PET-OMat-S (machine-learned potential) gives Cr3Pt2Pd5 [P4/mmm] a G_H of 81.11 GPa, a Young's modulus E in the Hill approximation of 208.1 GPa, a C11 of 318.6 GPa, a C12 of 60.38 GPa, a C13 of 114.5 GPa and a C33 of 222.9 GPa.
PET-OMAD-S (machine-learned potential) gives SrRuIrAs2 [No. 119] a G_H of 33.40 GPa, a Young's modulus E in the Hill approximation of 87.76 GPa, a C11 of 181.3 GPa, a C12 of 77.18 GPa, a C13 of 53.19 GPa and a C33 of 71.68 GPa.